DFT results

Cmc2₁ molybdenum diphosphide (010) deposited on C2/m gallium telluride (201̄); r2SCAN+rVV10; smallest cross-interface atomic separation 3.00 Å; interfacial dipole shift 0.53 eV
C₇H₄BrN₃O₂ (No. 14); r2SCAN+rVV10; EFG tensor eigenvalue Vzz for Br 77.9 ×10²¹ V/m²; asymmetry parameter of the electric field gradient at Br 0.07; Br NQCC (absolute value) 581 MHz; highest NQR transition frequency for Br 291 MHz
Na2Au3Ge (R-3m); the bands' velocities (r2SCAN, with PBEsol's spin-orbit correction); plasma energy ħω_p calculated with r2SCAN, including any SOC shift 5.74 eV
Rb₂BaPu₂O₇ (No. 139); r2SCAN meta-GGA; NN Pu–O separation 1.96 Å; NN Rb–O separation 2.85 Å; NN Ba–O separation 2.94 Å